Within r2SCAN+rVV10, the monoclinic Pd₅B₂(111̄)/hexagonal TaS₂(0001) interface is found to have a work of separation of 1.42 J m-2, a minimum interfacial distance of 2.29 Å and a work function of the film minus that of the substrate of -1.23 eV.
Within r2SCAN+rVV10, the cubic NaBr(100)/stannite-type Ag₂ZnSnS₄(110) interface is found to have a work of separation of 0.202 J m-2, a minimum interfacial distance of 2.72 Å and an interface dipole Δ of -1.01 eV.
Within r2SCAN+rVV10, the cubic NaBr(110)/cubic BeS(110) interface is found to have a work of separation of 0.30 J m-2, a minimum interfacial distance of 2.48 Å and an interface dipole Δ of -1.95 eV.
Within r2SCAN+rVV10, the hexagonal Ru(0001)/cubic Rb₂PtCl₆(111) interface (remark: this method failed a lab check: work of separation) is found to have a work of separation of 1.02 J m-2.
the cubic LaSe(100)/tetragonal Ta₂B(211) interface was studied in r2SCAN+rVV10, where its work of separation equals 2.23 J m-2, its minimum interfacial distance equals 2.57 Å and its work function of the film minus that of the substrate equals -2.24 eV.
Within r2SCAN+rVV10, P63/mmc GaS(0001) on F-43m InSb(111)A is found to have a work of separation of 0.25 J m-2 and a minimum interfacial distance of 3.43 Å.
Within r2SCAN+rVV10, the half-Heusler TaRuSb(110)/orthorhombic GeS(100) interface is found to have a work of separation of 1.29 J m-2, a minimum interfacial distance of 2.41 Å and an interface dipole Δ of 0.20 eV.
Within r2SCAN+rVV10, the cubic CoSi(110)/monoclinic Cu₂SnS₃(010) interface (remark: this method failed a lab check: work of separation) is found to have a work of separation of 1.48 J m-2.
P-6m2 WC(11-20) on Fm-3m CaF2(111) was studied in r2SCAN+rVV10 (remark: this method failed a lab check: work of separation), where its work of separation equals 0.641 J m-2.
Within r2SCAN+rVV10, Pbcm PbO(100) on C2/c SnNb2O6(100) is found to have a work of separation of 0.288 J m-2, a minimum interfacial distance of 3.58 Å and an interface dipole Δ of -0.218 eV.
Within r2SCAN+rVV10, Rh(001) on a La-terminated X1 oxyorthosilicate-type La₂SiO₅(010) substrate (remark: this method failed a lab check: a work of adhesion's change between two substrates) is found to have a work of separation of 1.28 J m-2, a Wad (capped at 2γ_metal) of 1.28 J m-2 and a θc of 126 degrees.
Within r2SCAN+rVV10, W(110) on an Al-terminated 211 MAX-type Ti₂AlN(0001) substrate is found to have a work of separation of 4.84 J m-2, a Wad (capped at 2γ_metal) of 4.84 J m-2, a θc of 76 degrees and a vertical distance across the interface of 2.17 Å.
Within r2SCAN+rVV10, the rhombohedral KErTe₂(101̄4)/cubic GaAs(110) interface is found to have a work of separation of 0.341 J m-2, a minimum interfacial distance of 2.65 Å and an interface dipole Δ of -0.779 eV.
Within r2SCAN+rVV10, Nb(110) on an anti-CdI2-type Ta₂C(0001) substrate is found to have a work of separation of 5.42 J m-2, a Wad (capped at 2γ_metal) of 4.96 J m-2, a θc of 0 degrees and a vertical distance across the interface of 2.44 Å.
Within r2SCAN+rVV10, the hexagonal PdTe(0001)/t-ZrO₂(101) interface (remark: this method failed a lab check: work of separation) is found to have a work of separation of 0.295 J m-2.
Within r2SCAN+rVV10, the cubic GaAs(110)/cubic K₂O(111) interface is found to have a work of separation of 0.29 J m-2, a minimum interfacial distance of 3.34 Å and an interface dipole Δ of 1.90 eV.